When ZrCaSiGeO7 (space group P1, #1) is calculated with PET-OMat-S (machine-learned potential), the cell volume V (Z = 1) is 146.7 Å³ and the volume per atom is 13.34 Å³.
We ran OFR2 on Bi4GeTe7 (space group P-3m1, #164) and found that its cell volume V is 395.3 Å³ and its number of atoms in the cell is 12.
We ran MACE-MPA-0 (machine-learned potential) on FeAsO4 (space group Pmn21, #31) (remark: not the ground state) and found that its cell volume V (12 atoms) is 140.0 Å³ and its volume per atom is 11.67 Å³.
When AlAgMgSe3 (space group Cm, #8) is calculated with GGA-PBEsol, the cell volume V (Z = 2) is 298.3 Å³.
We ran r²SCAN on Al2Fe6Y3 (space group Im-3m, #229) and found that its cell volume V is 746.7 Å³ and its number of atoms in the cell is 44.
We ran rev-vdW-DF2 on CuRhZr4 (space group Cmmm, #65) and found that its cell volume V (Z = 2) is 229.1 Å³ and its volume per atom is 19.09 Å³.
When Zn2PtSr (space group R3m, #160) is calculated with r²SCAN, the cell volume V (hexagonal axes, 12 atoms) is 269.8 Å³ and the volume per atom is 22.48 Å³.
We ran PBE+U on Cr2SiO4 (space group P-1, #2) and found that its cell volume V is 170.4 Å³, its number of formula units Z is 2 and its volume per atom is 12.17 Å³.
When GdMg2Rh5B2 (space group Cmmm) is calculated with r²SCAN, the cell volume V (40 atoms) is 552.4 Å³.
When Cu2BaS2 (space group C2/m, #12) is calculated with r2SCAN+rVV10, the cell volume V (Z = 2) is 252.1 Å³.
When AlScO3 (space group I4/mcm, #140) is calculated with GGA-PBEsol, the cell volume V (20 atoms) is 187.3 Å³.
When Y2Sc2O (space group P4/mmm) is calculated with r²SCAN, the cell volume V is 109.3 Å³ and the number of formula units Z is 1.
When wurtzite CdS is calculated with r²SCAN, the cell volume V is 101.6 Å³, the number of formula units Z is 2 and the volume per atom is 25.40 Å³.
When PbGe (space group Pmm2, #25) is calculated with r²SCAN, the cell volume V is 255.5 Å³ and the number of formula units Z is 4.
When NiInO2 (space group C2/m, #12) is calculated with PET-OMat-S (machine-learned potential) (remark: doubtful: it relaxed to a cell whose proportions differ from the given one's by over 8%), the cell volume V is 106.2 Å³, the number of formula units Z is 2 and the volume per atom is 13.27 Å³.
We ran LDA on ThMgI6 (space group P-31m, #162) and found that its cell volume V is 314.3 Å³, its number of atoms in the cell is 8 and its volume per atom is 39.29 Å³.